Calculated properties

HSE06 gives the RbKCdO2(100) surface (I4mm, #107) (8.0 Å thick film) a mean distance to the nearest neighbour of 2.210 Å, a distance between the film's outermost nuclei of 6.522 Å and a shortest distance between two atoms of 1.955 Å. GGA-PBEsol gives the (11-20) surface of Co6Pd (R-3m) (6.3 Å film) a mean distance to the nearest neighbour of 2.362 Å, a distance between the film's outermost nuclei of 5.550 Å and a shortest distance between two atoms of 2.307 Å.